compound & space group & functional & remark & result \\
\hline
HfMo$_{2}$SiC$_{4}$ & P3m1 & HSE06 & - & unit cell volume 101.1 Å³; number of formula units Z 1; volume per atom 12.64 Å³ \\
K$_{3}$Li$_{2}$Th$_{3}$P$_{4}$ & P-3m1 & r2SCAN+rVV10 & - & cell volume V 357.4 Å³; number of formula units Z 1; volume per atom 29.78 Å³ \\
Fr2PdF5 & P4/mmm & r2SCAN & - & unit cell volume (8 atoms) 187.0 Å³ \\
CoW & Pm-3m & r2SCAN & not the ground state; doubtful & unit cell volume 26.95 Å³; number of atoms in the cell 2 \\
GaAlAs2 & Pm & r2SCAN & - & unit-cell volume 91.27 Å³; number of formula units Z 1; volume per atom 22.82 Å³ \\
HfTiNi$_{2}$Si$_{2}$ & R3m & MACE-MPA-0+D3(BJ) (machine-learned potential) & - & volume of the conventional unit cell (hexagonal axes, 18 atoms) 265.5 Å³ \\
BaSr2TiSn2O9 & P3m1 & r2SCAN & - & unit-cell volume 197.1 Å³; number of formula units Z 1 \\
Ni2P2Tb & I4/mmm & r2SCAN & - & volume of the unit cell (10 atoms) 139.5 Å³; volume per atom 13.95 Å³ \\